Q: What does r2SCAN meta-GGA give for the Sb/β-Ga$_2$O$_3$(100) metal-semiconductor junction?
A: The interfacial energy is 0.74 J/m².

Q: What does RS-DDH give for ordered SiSe$_{1.5}$S$_{0.5}$ (space group C2)?
A: The calculated E$_{gap}$ is 3.64 eV.

Task: estimate the HSE06+D3 result for N2O (space group Pnma) (at 2 GPa) (remark: without LO-TO splitting).
Answer: maximum zone-center phonon frequency (no LO-TO splitting) 2513 cm^-1

Task: estimate the HSE06 hybrid DFT result for Fe$_4$RuTa (space group F-43m) (remark: doubtful).
Answer: E$_f$ -0.09 eV/atom